{"formula": "NiRhCu₈", "sg": "P2/m, no. 10", "xc": "DFT-LDA", "remark": "doubtful: it includes the strain energy of another functional's geometry", "enthalpy of mixing ΔH_mix from the R3̄m end members NiCu₄ and RhCu₄ [meV/atom]": -6.335}